Simulation summary

| Formula | Space group | System | Functional | Remark | Surface energy σ [J/m2] |
|---|---|---|---|---|---|
| β-Zn2V2O7 | - | (021) facet, terminated by O over O | DFT (r2SCAN) | - | 0.50 |
| InGaO2 | R-3m | (0001) facet | DFT (r2SCAN) | - | 0.54 |
| Cu2MnSiS4 | I-4 | (100) surface | DFT (r2SCAN) | - | 0.77 |
| MoRuGe4 | P21/m | (100) facet, film thickness 18.9 Å | OFR2 | doubtful: it includes the strain energy of another functional's geometry | 1.26 |
| EuSc4O6 | Cmcm | (023) surface | DFT (r2SCAN) | - | 1.27 |
| Sr3ZnAs2O9 | P-3m1 | (11-20) surface | DFT (r2SCAN) | perhaps lowered by a distortion | 0.56 |
| Ti3SnO8 | P2 | (10-1) facet | DFT (r2SCAN) | - | 1.36 |
| MgIn2Bi | P4/mmm | (111) facet | r2SCAN+rVV10 | - | 0.47 |
| Pt7IrO15F | P32 | (01-11) facet | DFT (r2SCAN) | - | 1.69 |
| CrSi | P213 | (100) surface | DFT (r2SCAN) | - | 1.91 |
| Mo3IrPt2 | P2/m | (100) facet, film thickness 9.7 Å | r2SCAN+SOC | doubtful: it includes the strain energy of another functional's geometry | 2.54 |
| NiAs-type CrSe | - | (0001) facet, terminated by a half layer of Se over Cr | DFT (r2SCAN) | - | 0.80 |
| CBr3F | Pnma | (010) facet | r2SCAN+rVV10 | - | 0.11 |
| W3Te2Se4 | Cm | (201) facet | r2SCAN+rVV10 | may be polar | 0.99 |
| Li2FeSiO4 | Pmn21 | (120) facet, terminated by Li over FeO, a half layer of O and LiO | r2SCAN+U | - | 0.70 |
| Rb2GeSe3 | C2/m | (010) facet | r2SCAN+rVV10 | - | 0.23 |
| MoSi2-type Ti2Pd | - | (001) facet | DFT (r2SCAN) | - | 1.96 |
| GaAl(BO3)2 | R-3 | (2-1-16) facet | DFT (r2SCAN) | - | 1.31 |
| V8Ru | I4/mmm | (100) facet, terminated by 3 V over V2Ru | DFT (r2SCAN) | - | 3.01 |
| YRhB4 | Pbam | (010) facet, terminated by 2 B over Y | DFT (r2SCAN) | - | 2.85 |
| Pd2P2O7 | C2/c | (001) facet | DFT (r2SCAN) | - | 0.69 |
| Ge3AsP3 | Pnma | (010) facet | DFT (r2SCAN) | - | 0.62 |
| InAlN2 | Pna21 | (100) facet | DFT (r2SCAN) | - | 1.85 |
| Bi2GeS4 | Pnma | (011) facet, terminated by S over BiS | r2SCAN+rVV10 | - | 0.37 |
| CdSn2As2 | R-3m | (10-11) facet, terminated by a half layer of Cd over Sn | r2SCAN+rVV10 | - | 0.71 |
| PoSe3 | P21/m | (001) facet | r2SCAN+rVV10 | perhaps lowered by a distortion | 0.19 |
| Cd31SnSe24S8 | Cm | (010) surface | DFT (r2SCAN) | - | 0.35 |
| Ir8Cu | I4/mmm | (110) facet, film thickness 17.2 Å | DFT (PBEsol) | - | 3.25 |
| fluorite-type PtAl2 | Fm-3m | (111) surface | DFT (r2SCAN) | - | 1.29 |
| InSb2Se4 | R-3m | (0001) facet | r2SCAN+rVV10 | - | 0.17 |
| ZrSeS2 | P21/m | (101) facet, terminated by S over ZrS, Se and S | r2SCAN+rVV10 | - | 0.44 |
| LaRhSi | P213 | (110) facet, terminated by La over LaRhSi | DFT (r2SCAN) | - | 1.35 |